First-principles data

Q: What does r²SCAN+rVV10 with HSE06 band edges give for the tetragonal Ba₂PbO₄(112)/InSe(0001) [P6₃/mmc] heterointerface?
A: The valence offset (film less substrate) is -0.693 eV and the conduction offset (film less substrate) is 0.595 eV.

Q: What does r²SCAN+rVV10 with dielectric-dependent hybrid r²SCAN band edges give for F-43m AlSb(110) on I-42d CuAlTe2(110)?
A: The valence offset (film less substrate) is 0.31 eV.

Q: What does DFT-HSE06 give for the tetragonal ZnSnP₂(110)/cubic ZnSe(110) heterointerface (remark: not checked against measurements)?
A: The valence offset (film less substrate) is 0.58 eV and the conduction offset (film less substrate) is -0.04 eV.

Task: estimate the r²SCAN+rVV10 with HSE06 band edges result for the tetragonal Ba₂CaWO₆(112)/rhombohedral Ba₂NF(101̄4) heterointerface.
Answer: valence offset (film less substrate) -2.39 eV and conduction offset (film less substrate) 0.02 eV

Task: estimate the r²SCAN+rVV10 with HSE06 band edges result for the SiO₂(001) [P4₁2₁2]/rhombohedral CaCN₂(011̄2) heterointerface.
Answer: valence offset (film less substrate) -2.35 eV and conduction offset (film less substrate) 0.352 eV

Task: estimate the r²SCAN+rVV10 with HSE06 band edges result for the half-Heusler NbFeSb(110)/cubic Ge(100) heterointerface, coincidence cell 2.
Answer: valence offset (film less substrate) -0.706 eV and conduction offset (film less substrate) -0.122 eV

Task: estimate the r²SCAN+rVV10 with HSE06 band edges result for the trigonal Ge₂Sb₂Te₅(0001)/cubic LaP(100) heterointerface.
Answer: valence offset (film less substrate) -0.19 eV and conduction offset (film less substrate) 0.07 eV

Task: estimate the r²SCAN+rVV10 with HSE06 band edges result for the anti-Ruddlesden-Popper Ca₄P₂O(001)/SiO₂(001) [P4₁2₁2] heterointerface.
Answer: valence offset (film less substrate) 4.62 eV and conduction offset (film less substrate) -0.905 eV